DFT results

CdMg$_{2}$O$_{4}$Zn [I$\bar{4}$2m, tetragonal]; r2SCAN; frequency ω of the strongest infrared-active mode: 409 1/cm; IR intensity of the most intense mode: 1554 km/mol; total IR intensity: 4048 km/mol; ω$_{LO}$,max: 631 1/cm
SeSnTeZn [P6$_{3}$mc, hexagonal], two-dimensional structure, 2 layers thick; r2SCAN+rVV10; cleavage energy E$_{cl}$: 0.4 J m-2
Hf$_{8}$S$_{2}$SeTe [Imm2, orthorhombic]; r2SCAN+SOC (remark: doubtful: it includes the strain energy of another functional's geometry); heat of formation: -0.9 eV per atom
BeK$_{4}$P$_{2}$ [R$\bar{3}$m, rhombohedral]; r2SCAN+rVV10 and r2SCAN; frequency ω of the strongest infrared-active mode: 878 1/cm; IR intensity of the most intense mode: 769 km/mol; total IR intensity: 1712 km/mol; ω$_{LO}$,max: 900 1/cm
O$_{6}$PtRuSr$_{2}$ [C2/m, monoclinic]; r2SCAN; occupation n_5d per Pt atom: 7.9; Pt 5d-band center vs. E$_{F}$ (occupied states): -3.14 eV; occupation n_4d per Ru atom: 5.6; Ru 4d-band center vs. E$_{F}$ (occupied states): -4.15 eV; occupation n_2p per O atom: 5.0; O 2p-band center vs. E$_{F}$ (occupied states): -3.20 eV
a-Si$_{0.6}$Al$_{0.4}$O$_{1.8}$/GaN; r2SCAN with hybrid band edges (remark: a learned potential made the glass; this method failed a lab check: barrier for electrons); conduction band discontinuity ΔE$_{c}$ (positive if higher in Si$_{0.6}$Al$_{0.4}$O$_{1.8}$): 4.017 eV
Pd2CuAg [P63/mmc]; r2SCAN; volume: 15 Å3/atom
Cr$_{6}$S$_{8}$Y [R$\bar{3}$, rhombohedral]; r2SCAN; net magnetic moment μ: 0.0 μB per atom
ZnGaPS [R3m], at 300 K; r2SCAN; median mean free path (MFP) of heat-conducting phonons: 410 nm; median speed of heat-carrying phonons: 3.2 km/s; median phonon lifetime (heat-carrying modes): 130 ps
Cd$_{5}$S$_{4}$Te [R3m, rhombohedral]; r2SCAN + SOC (remark: The undoped crystal's own electrons and holes change the coefficient by 10 μV/K or more up to 10¹⁹ per cm³ at 300 K, up to 10¹⁹ at 600 K and up to 10²⁰ at 900 K, and the second set's often at heavier doping and lower temperature too. Those values, of which some even have their sign reversed, hang on the gap, and on giving electrons and holes the same relaxation time. r2SCAN can close a real gap. HSE06 gives these bands a gap of 0.31 eV); intrinsic Seebeck coefficient along the a axis at 300 K: 15 uV/K; intrinsic Seebeck coefficient along the a axis at 900 K: -20 uV/K; thermoelectric power of the undoped crystal parallel to the c axis at 300 K: -176 uV/K; thermoelectric power of the undoped crystal parallel to the c axis at 600 K: -186 uV/K; thermoelectric power of the undoped crystal parallel to the c axis at 900 K: -186 uV/K
Ag$_{3}$Sn(001)/ZrSiO$_{4}$(110) stack; r2SCAN+rVV10; shortest interfacial contact distance: 2.29 Å; interface dipole potential: -0.18 eV
RbFe2Te3 [Cmcm]; r2SCAN+rVV10; largest spin magnetic moment in an atom-centered sphere: 3.20 Bohr magnetons; energy of the lowest competing magnetic order relative to the lowest altermagnetic order: -7.0 meV per magnetic atom
SeO2 [Pmc21]; HSE06+D3; wavenumber of the lowest-lying optical phonon at the Brillouin zone centre (negative if imaginary): 34.76 1/cm
Ce$_{2}$CoS$_{5}$Ti [Cmc2$_{1}$, orthorhombic]; r2SCAN; EFG V$_{zz}$ (Co): 7.29 ×10²¹ V/m²; EFG asymmetry (Co): 0.23; Co quadrupolar coupling constant C$_{Q}$ (absolute value): 74.0 MHz; highest-frequency Co NQR line: 15.8 MHz; EFG V$_{zz}$ (Ti): -1.29 ×10²¹ V/m²; EFG asymmetry (Ti): 0.81
MgTb [Pm$\bar{3}$m, cubic]; r2SCAN; average Bader volume of Tb: 27.3 Å^3; average Bader volume of Mg: 27.7 Å^3
HfPd$_{4}$SnZn$_{2}$ [P4/mmm, tetragonal]; r2SCAN; ω$_{p}$: 5.31 eV; RMS Fermi velocity: 5.96 ×10⁵ m/s; bulk resistivity × electron mean free path: 11.8 ×10⁻¹⁶ Ω m²; minimum plasma energy ħω_p: 4.53 eV; highest plasma frequency ω$_{p}$ in any direction: 5.66 eV; ρ$_{0λ}$ along the best axis: 10.7 ×10⁻¹⁶ Ω m²